Formula; Space group; Functional; avg. NN distance at the Fe site (6 neighbors) [Å]
FeI4Li; #10; r²SCAN+rVV10; 2.795